| formula | symmetry | method | result |
|---|---|---|---|
| MgHf₂Nb | #25 | PBEsol | cell volume (12 atoms) 241.4 Å³ |
| Cd₂Ta₂O₇ | #12 | r2SCAN | cell volume (22 atoms) 343.1 Å³; volume per atom 15.59 Å³ |
| Ni₅Al₄Ge₂ | #164 | r2SCAN | cell volume (Z = 1) 139.0 Å³; volume per atom 12.64 Å³ |
| Li₂AgBiS₄ | #121 | PBEsol | cell volume (Z = 2) 358.1 Å³ |
| Ag₅In | #155 | PBEsol | cell volume (hexagonal axes) 311.9 Å³; number of formula units Z 3 |
| Li₂CoRhO₄ | #10 | PBEsol | cell volume (Z = 1) 68.96 Å³ |
| MgHgSeTe | #156 | SevenNet-0 (machine-learned potential) | cell volume 129.4 Å³; number of formula units Z 1 |
| BaCaZn | #123 | PET-MAD-S 1.6 (machine-learned potential) | cell volume (6 atoms) 218.2 Å³; volume per atom 36.36 Å³ |
| Hf2MoSb | P4/mmm | MS1 | cell volume (Z = 1) 77.85 Å³ |
| Bi₂OS₂ | #129 | HSE06+D3 | cell volume (10 atoms) 215.5 Å³ |
| FeB | P-6m2 | MS-PBEl | cell volume (2 atoms) 16.07 Å³ |
| Sb₂Te₃ | #166 | PET-MAD-S 1.6+D3(BJ) (machine-learned potential) | cell volume (hexagonal axes, 15 atoms) 493.3 Å³; volume per atom 32.88 Å³ |
| AlInSe₃ | #160 | PET-OMAD-S+D3(BJ) (machine-learned potential) | cell volume (hexagonal axes) 346.3 Å³; number of atoms in the cell 15 |
| Ta₂Pt₃ | #71 | PET-MAD-S 1.6 (machine-learned potential) | cell volume 159.9 Å³; number of formula units Z 2; volume per atom 15.99 Å³ |
| La3Pd2Ge4 | C2/m | MACE-MPA-0 (machine-learned potential) | cell volume 427.8 Å³; number of formula units Z 2 |
| YbVO4 | I41/amd | HSE06 | cell volume 309.6 Å³; number of formula units Z 4; volume per atom 12.90 Å³ |